r2SCAN meta-GGA gives YPdAgSi2 in I-4m2 an interband ε_2 at 0.5 eV of 15, an interband ε_2 at 0.75 eV of 27, an interband ε_2 at 1 eV of 23, an interband ε_2 at 1.25 eV of 18, an interband ε_2 at 1.5 eV of 15 and an interband ε_2 at 2 eV of 13.

HSE06 + SOC predicts that n-type conduction in SnN2S2 in C2/m has a Seebeck coefficient at 900 K and a carrier concentration of 1e+18 cm⁻³ of -693 μV/K, a Seebeck coefficient at 900 K and a carrier concentration of 1e+19 cm⁻³ of -495 μV/K, a Seebeck coefficient at 900 K and a carrier concentration of 1e+20 cm⁻³ of -296 μV/K and a Seebeck coefficient at 900 K and a carrier concentration of 1e+21 cm⁻³ of -104 μV/K.

r2SCAN+rVV10 shifted to the HSE06 gap predicts that CsCmTe4 in P4/nbm has a calculated blueshift of the absorption onset from the bandgap of 0.84 eV, a direct absorption onset at α = 10 μm⁻¹ of 1.84 eV, a direct-transition absorption coefficient α(589 nm) of 19 per μm and a limiting efficiency of a 0.5-micrometre-thick solar cell based on the direct absorption spectrum of 13.4 %.

r2SCAN meta-GGA gives BiNbO4 in Cmc21 a spontaneous polarization of 47.0 μC/cm², a barrier height for polarisation switching, upper bound of 8.7 meV per atom, a polar double-well depth (upper bound) of 8.7 meV per atom, an upper bound on the ideal switching field of 3.2 MV/cm and an E_nonpolar − E_polar of 8.7 meV per atom.

r2SCAN meta-GGA gives WRu3 in P63/mmc an atomic volume of 14.0 Å3/atom.

r2SCAN meta-GGA gives La3Ir2In3 in P-62m a mean La Bader volume of 22.1 Å^3, a mean Ir Bader volume of 27.5 Å^3 and a mean In Bader volume of 28.3 Å^3.

r2SCAN+rVV10 predicts that GeTeSe in P21/m (at 300 K) has a 50% thermal conductivity accumulation frequency at 100 nm grain size of 42 1/cm and a 90% thermal conductivity accumulation frequency at 100 nm grain size of 108 1/cm.

r2SCAN with HSE06 band edges gives C_O in AlGeO3 in P-31m (at the chemical potential limit most favorable to the defect) a formation energy (E_F = E_g/2) of 5.47 eV.

r2SCAN meta-GGA predicts that RbHgF4 in C2/c has a magnitude of m_s(Hg) with SOC of 0.33 μB and a magnitude of m_s(F) with SOC of 0.16 μB.

r2SCAN meta-GGA gives Y2Pt8P in Amm2 a shortest Pt–P distance of 2.18 Å, a shortest Pt–Pt distance of 2.65 Å and a shortest Y–Pt distance of 2.96 Å.

r2SCAN meta-GGA gives TiPt2Al5 in I4/mmm (uniaxially strained by -1.2% along [100]) a DOS within ~0.2 eV of E_F of 0.286 states/eV per atom, an E(ε) − E(0) of 1.251 meV per atom and an applied uniaxial stress (σ > 0 for tension) of -2.271 GPa.

r2SCAN + SOC gives mobile holes (h⁺) in Ca2Sb2O7 in Fd-3m (remark: The undoped crystal's own electrons and holes change the coefficient by 10 μV/K or more up to 10¹⁹ per cm³ at 600 K and up to 10²⁰ at 900 K, and the second set's often at heavier doping and lower temperature too. Those values, of which some even have their sign reversed, hang on the gap, and on giving electrons and holes the same relaxation time. r2SCAN usually makes a gap too narrow. HSE06 gives these bands a gap of 1.44 eV) a maximum S²σ/τ at 300 K of 21 ×10¹⁰ W/(m K² s), a maximum S²σ/τ at 600 K of 29 ×10¹⁰ W/(m K² s) and a maximum S²σ/τ at 900 K of 29 ×10¹⁰ W/(m K² s).

r2SCAN meta-GGA gives Tl2AlF5 in Cmcm a conduction-band density-of-states effective mass of 0.76 m_e, an effective density of states in the conduction band at 300 K of 1.7e+19 cm^-3, an energy separation to the next conduction band of 0.93 eV, a valence-band hole effective mass of 1.1 m_e, a hole DOS mass m_dh of 1.4 m_e and an effective density of states in the valence band at 300 K of 4e+19 cm^-3.

r2SCAN+rVV10 predicts that Ba2WS5 in I4mm (T = 300 K) has a lattice component of thermal conductivity (κ_l) of 1.0 W/m-K, a lattice thermal conductivity without isotope scattering of 1.0 W/m-K, a κ_L at 100 nm grain size of 0.81 W/m-K, a lattice thermal diffusivity (D_lat) of 0.74 mm²/s, an isochoric volumetric heat capacity of 1.41 MJ/(m³ K) and an anharmonic phonon line width in % of frequency (heat-capacity-weighted average) of 5.1.

r2SCAN+rVV10 gives YbOBr in P4/nmm (T = 300 K) a frequency at 50% cumulative lattice thermal conductivity of 75 1/cm and a frequency at 90% cumulative lattice thermal conductivity of 434 1/cm.

r2SCAN meta-GGA gives Sc2PtSi in P21/m an unscreened plasma frequency of 2.13 eV, an RMS Fermi velocity of 4.40 ×10⁵ m/s, a figure of merit ρ_0λ of 52.8 ×10⁻¹⁶ Ω m², a smallest intraband plasma frequency of 0.82 eV, a maximum plasma energy ħω_p of 3.27 eV and a ρ × λ (best axis) of 25.3 ×10⁻¹⁶ Ω m².